First-principles data

| formula | space group | theory | result |
|---|---|---|---|
| chalcopyrite ZnSiP2 | - | PBEsol, at 300 K with vibrations, on the crystal relaxed again in that | unit cell volume 301.4 Å³; number of atoms in the cell 16 |
| hexagonal Nb3Ru3GeSi2 | P-62m, no. 189 | N12 | unit cell volume 133.4 Å³; number of formula units Z 1 |
| tetragonal In3BN2P2 | P-4m2, no. 115 | DFT-PBEsol | unit cell volume 132.0 Å³; number of atoms in the cell 8; volume per atom 16.50 Å³ |
| rock-salt InN | - | DFT-PBEsol | unit cell volume 99.94 Å³; number of formula units Z 4 |